Computed values

Sn2FeBa3O9 (P-3m1) / HSE06 / calculated spin-resolved band gap (one channel) 3.44 eV
Pt2ErSi (Pnma) / r²SCAN / V_zz(Si) 1.70 ×10²¹ V/m²
SmSr2SbO6 (P21/c), hydrogen interstitial (H_i) / r2SCAN with HSE06 band edges (remark: further charges may be stable; 4f levels left out) / (+/−) charge transition level above the VBM 4.17 eV / (+/−) charge transition level below the CBM 1.46 eV
HfSrTe3 (C2/m) / r2SCAN+rVV10 / Sr-projected mean phonon frequency 110 cm-1 / Hf-projected mean phonon frequency 94 cm-1 / Te-projected mean phonon frequency 102 cm-1
Ca3Nb4O12F2 (R-3m) / r2SCAN+SOC / spin splitting ΔE_VB 0.00 meV / coefficient α of the SOC-induced valence-band spin splitting 0.00 eV Å / conduction-band spin splitting Δ_c 0.00 meV / spin-splitting coefficient α_CB 0.00 eV Å
ZnGeO3 ilmenite / r²SCAN / conduction-band Fröhlich electron–phonon coupling constant 1.28 / electron polaron stabilization energy 93 meV / m*_pol (electron) 0.33 m_e / average longitudinal optical (LO) phonon energy 71 meV
Ag3Pb2BaO6 (C2/m) / PBEsol / Debye temperature Θ_D from the average sound velocity 259.2 K
Ce4CO3 (R-3m) / HSE06 / magnitude of the largest Ce magnetic moment within atomic spheres 0.94 μ_B
Cu2GaAlSe4 (I-4), electrons / HSE06+SOC / Seebeck coefficient at room temperature and a carrier concentration of 1e+18 cm⁻³ -250 μV K⁻¹ / Seebeck coefficient at room temperature and a carrier concentration of 1e+19 cm⁻³ -91 μV K⁻¹ / Seebeck coefficient at room temperature and a carrier concentration of 1e+20 cm⁻³ -25 μV K⁻¹
HgAg2GeTe3Se (Cm), holes in the valence band / r2SCAN+SOC (remark: The undoped crystal's own electrons and holes change the coefficient by 10 μV/K or more up to 10¹⁸ per cm³ at 300 K, up to 10¹⁹ at 600 K and up to 10²⁰ at 900 K, and the second set's often at heavier doping and lower temperature too. Those values, of which some even have their sign reversed, hang on the gap, and on giving electrons and holes the same relaxation time. r2SCAN usually makes a gap too narrow. HSE06 gives these bands a gap of 0.38 eV) / peak relaxation-time-normalized power factor at room temperature with S at least 100 μV K⁻¹ in absolute value 3.1 ×10¹⁰ W/(m K² s) / peak relaxation-time-normalized power factor at 600 K with S at least 100 μV K⁻¹ in absolute value 24 ×10¹⁰ W/(m K² s)
PbRuP2O8 (C2/m) / r2SCAN shifted to the HSE06 gap / n_∞ 2.03 / ε_∞ 4.12 / RI at 589 nm 2.25 / birefringence in the long-wavelength limit 0.054 / 589 nm birefringence 0.245 / direct absorption edge (α = 1 μm⁻¹) 2.18 eV
Co2BaGeP (I4mm) / r²SCAN / density of states within about 0.2 eV of the Fermi energy 0.458 states/eV per atom / Drude ħω_p (rms average over x, y and z) 3.490 eV / Drude plasma frequency for light polarized in the basal plane 3.834 eV / intraband plasma energy for polarisation parallel to the c axis 2.675 eV / ⟨ρλ⟩ (orientational average) 20.21 10⁻¹⁶ Ω m² / in-plane ρ_0 × λ (⊥ c) 16.45 10⁻¹⁶ Ω m²